Within DFT (r2SCAN), the (10-11) surface of Y3AlN2 [P63/mmc] is found to have a γ_surf of 1.24 J/m².